- VO(SO4)·6H2O (P-1): r²SCAN+U+rVV10 electric field gradient Vzz at V -1.30 ×10²¹ V/m², EFG asymmetry (V) 0.47, absolute value of the nuclear quadrupole coupling constant of vanadium 1.64 MHz, highest V NQR frequency 0.343 MHz, electric field gradient Vzz at S 0.90 ×10²¹ V/m², EFG asymmetry (S) 0.19
- Ba3PTe (P21/m): r²SCAN+rVV10 (remark: metallic, and in good metals electrons carry most of the heat) Pugh ratio (K/G) 2.28, longitudinal speed of sound 3.17 km/s, transverse wave speed cT 1.67 km/s, mean acoustic wave velocity 1.86 km/s, ΘD 158 K, κ_min 0.29 W/m·K
- Pd(NO3)2 (P21/c), fluorine on the oxygen site, at (0.03, 0.19, 0.21) on a 4e lattice site: r²SCAN+rVV10 with HSE06 band edges (remark: further charges may be stable) (−/0) thermodynamic transition level above the valence band edge 2.01 eV, (−/0) thermodynamic transition level below the conduction band edge 1.53 eV
- Cs2Fe2P3O8F7 (Aea2): r²SCAN+U energy above the convex hull 10 meV/atom, D_calc 3.48 g/cc